Crystal  Symmetry  Functional  Result
Hf$_{8}$CoAu$_{2}$  C2/m  r2SCAN  d$_{NN}$(Hf–Au) 2.75 Å; d$_{NN}$(Hf–Co) 2.75 Å
C$_{16}$H$_{15}$N$_{5}$O  P$\bar{1}$  r²SCAN+rVV10  d$_{NN}$(C–H) 1.08 Å; d$_{NN}$(C–O) 1.22 Å; first-neighbor distance r(N–N) 1.29 Å; d$_{NN}$(C–N) 1.36 Å
Ba$_{3}$Mn$_{2}$WO$_{9}$  P$\bar{3}$m1  r²SCAN+U  d$_{NN}$(W–O) 1.93 Å; d$_{NN}$(Mn–O) 1.97 Å; d$_{NN}$(Ba–O) 2.81 Å
NiPd$_{6}$Sn  P4/mmm  r2SCAN  d$_{NN}$(Ni–Pd) 2.71 Å; first-neighbor distance r(Pd–Pd) 2.71 Å; d$_{NN}$(Pd–Sn) 2.81 Å
La2Au3  R-3m  r2SCAN  first-neighbor distance r(Au–Au) 2.73 Å; d$_{NN}$(La–Au) 3.20 Å
Cs$_{3}$AcU$_{2}$S$_{9}$  P$\bar{3}$m1  r²SCAN+rVV10  d$_{NN}$(U–S) 2.49 Å; d$_{NN}$(Ac–S) 2.91 Å; d$_{NN}$(Cs–S) 3.71 Å
Sr2Ir5Ga4  Fmmm  r2SCAN  d$_{NN}$(Ir–Ga) 2.44 Å; d$_{NN}$(Sr–Ga) 3.28 Å
Sr$_{2}$CuAuAl$_{4}$  Amm2  r2SCAN  d$_{NN}$(Cu–Al) 2.49 Å; d$_{NN}$(Au–Al) 2.61 Å; d$_{NN}$(Sr–Cu) 3.19 Å; d$_{NN}$(Sr–Au) 3.20 Å
CrAm3N5  I4/mcm  r2SCAN  d$_{NN}$(Cr–N) 1.74 Å; d$_{NN}$(Am–N) 2.33 Å
YAg3Ni4O12  Im-3  r²SCAN+U  d$_{NN}$(Ni–O) 1.94 Å; d$_{NN}$(Ag–O) 2.01 Å; d$_{NN}$(Y–O) 2.53 Å
Sc$_{6}$Pt$_{5}$Zn  Immm  r2SCAN  d$_{NN}$(Sc–Pt) 2.76 Å; d$_{NN}$(Sc–Zn) 2.87 Å
Sc$_{6}$IrSb$_{2}$  P$\bar{6}$2m  r2SCAN  d$_{NN}$(Sc–Ir) 2.69 Å; d$_{NN}$(Sc–Sb) 2.99 Å
Y$_{2}$HfO$_{5}$  Pnma  r2SCAN  d$_{NN}$(Hf–O) 1.94 Å; d$_{NN}$(Y–O) 2.28 Å
SrRh$_{6}$SiAs$_{3}$  P$\bar{6}$m2  r2SCAN  d$_{NN}$(Rh–As) 2.48 Å; d$_{NN}$(Rh–Si) 2.48 Å; d$_{NN}$(Sr–As) 3.05 Å
Sn4BiSbTe2  P2/m  r²SCAN+rVV10  d$_{NN}$(Sn–Sb) 3.06 Å; d$_{NN}$(Sn–Bi) 3.09 Å; d$_{NN}$(Sn–Te) 3.13 Å
UPuRuPd  F$\bar{4}$3m  r2SCAN  d$_{NN}$(Pu–Pd) 2.82 Å; d$_{NN}$(U–Pu) 2.82 Å; d$_{NN}$(U–Ru) 2.82 Å
Y2IrPd3Ge4  P-4m2  r2SCAN  d$_{NN}$(Pd–Ge) 2.42 Å; d$_{NN}$(Ir–Ge) 2.50 Å; d$_{NN}$(Y–Ge) 3.14 Å
Fe6PdPt  Cmmm  r2SCAN  first-neighbor distance r(Fe–Fe) 2.57 Å; d$_{NN}$(Fe–Pd) 2.57 Å; d$_{NN}$(Fe–Pt) 2.57 Å
NbV$_{6}$W$_{5}$  Immm  r2SCAN  d$_{NN}$(V–W) 2.64 Å; d$_{NN}$(Nb–V) 2.68 Å
BaZrH$_{2}$Cl$_{8}$  P$\bar{1}$  r²SCAN+rVV10  d$_{NN}$(H–Cl) 1.34 Å; d$_{NN}$(Zr–Cl) 2.45 Å; d$_{NN}$(Ba–Cl) 3.03 Å
Y$_{4}$Fe$_{3}$In$_{16}$  P4/mmm  r2SCAN  d$_{NN}$(Fe–In) 2.57 Å; first-neighbor distance r(In–In) 2.94 Å; d$_{NN}$(Y–In) 3.27 Å
Ac2BiH3  C2/m  r2SCAN  first-neighbor distance r(H–H) 2.35 Å; d$_{NN}$(Ac–H) 2.43 Å; d$_{NN}$(Ac–Bi) 3.43 Å
Cs$_{2}$Cd$_{3}$ZnF$_{12}$  R$\bar{3}$m  r2SCAN  d$_{NN}$(Zn–F) 1.93 Å; d$_{NN}$(Cd–F) 2.16 Å; d$_{NN}$(Cs–F) 3.29 Å
IrAt$_{3}$  C2/m  r²SCAN+rVV10  d$_{NN}$(Ir–At) 2.76 Å